According to r2SCAN, Rh6YLaB4 (Pmmm) has an average La Bader charge of 1.49 e, an average Y Bader charge of 1.75 e, an average Rh Bader charge of -0.46 e and an average B Bader charge of -0.12 e.
At the r2SCAN+U+rVV10 level, V3SI3Br4 (Cm) shows a magnitude of the V spin magnetic moment with spin-orbit coupling of 1.86 Bohr magnetons and a total spin moment M_spin with spin–orbit coupling (SOC) of 6.02 μB per formula unit.
According to r2SCAN with HSE06 band edges, Nb on W's site in Cu6SnWSe8 (F-43m) (in the growth that favours it most) has a formation energy in the 0 charge state with the Fermi level at the valence band maximum of 0.80 eV and a formation energy in the -1 charge state with the Fermi level at the valence band maximum of 0.97 eV.
At the r2SCAN+rVV10 level, monoclinic Hf2Te(001) deposited on hexagonal TlInS2(10-10) shows a shortest film–substrate distance of 2.49 Å and an interfacial dipole shift of -0.18 eV.
According to HSE06, selenium replacing silicon at the interface between ScSi(010) and Si(001) (1.69·10¹⁴ at./cm²) (remark: a lone dopant may differ; an idealized interface; the same calculation in r2SCAN failed its lab check) has an E(Si site, interior of Si) − E(main interface site) of 3.47 eV, a ΔE (substituting for Si in Si atomic layer 3, relative to the main interface site) of 3.00 eV, a relative energy E_rel on a lattice site in the 1st atomic plane of Si (main interface site taken as zero) of 0.00 eV and a relative energy (Si site in bulk-like ScSi vs. main interface site) of 1.26 eV.
At the r2SCAN+rVV10 with HSE06 band edges level, Al on the Ge site in PdGeS3 (C2/m) (defect formation energy minimized over growth conditions) shows a formation energy in the 0 charge state with the Fermi level at the valence band maximum of 1.57 eV and a formation energy in the -1 charge state with the Fermi level at the valence band maximum of 1.71 eV.
At the r2SCAN shifted to the HSE06 gap level, CrNaK2H6 (Fm-3m) shows a direct absorption edge (α = 10 μm⁻¹) of 6.04 eV, a 589 nm absorption coefficient due to k-conserving transitions of 0.00 per μm and a maximum theoretical PV efficiency for a 0.5-micrometer-thick absorber (direct absorption only) of 0.0 %.
According to r2SCAN, ScAlN2 (P3m1) (at 7.5 GPa) has a min. optical phonon freq. at Γ (imag. as negative) of 215.2 1/cm, an average κL at room temperature of 80.07 W/(m K), a phonon thermal conductivity κph in the plane normal to c at room temperature of 86.56 W/(m K), a κph ∥ c at room temperature of 67.07 W/(m K) and a κl,avg (300 K, no isotope scattering) of 80.11 W/(m K).
At the r2SCAN with HSE06 band edges level, N on O's site in TiGeO4 (Cmmm) (site 4h at 0.2 0 0.5) shows an unpaired-spin count for q = +1 of 0.00, an unpaired-spin count for q = 0 of 1 and an unpaired-spin count for q = -1 of 0.00.
According to r2SCAN, AlZnCo4Fe2 (P4/mmm) has a mass density of 8.03 g/cm³, an energy relative to competing phases of 51 meV per atom, a cohesive energy of the solid of 4.38 eV atom⁻¹ and a total density of states (TDOS) at EF of 0.65 per eV per atom.
According to r2SCAN, La0.5Ni0.44P0.06 amorphous alloy (remark: a learned potential made the glass) has a ρ of 6.88 g/cm³.
According to r2SCAN, a neutral W-on-Pd antisite (site 1 of 5) in WPd12Sn3 (P4/mmm) (32-atom cell) has a mean outward relaxation of the nearest neighbours around the defect of 0.012 Å and a greatest distance moved by any host atom of 0.039 Å.